DFT results

Calculations on orthorhombic AgNaTe (Pnma) with DFT-PBE yield a computed smallest valence-to-conduction band separation at the same k-point of 0.36 eV.
With DFT (LDA), we obtain for SrCaHf2O6 (Imm2) a computed Eg (direct) of 4.121 eV.
Calculations on hexagonal LaTe₂Tl (P6₃/mmc) with DFT-r2SCAN yield a volumetric mass density of 6.44 g cm⁻³ and a decomposition energy (negative if stable) of 11 meV per atom.
Calculations on CsCo2F7 (P4/mmm) with r2SCAN+U fit to orders, Monte Carlo yield an antiferromagnetic ordering temperature T_N by total-energy mapping of 391 K.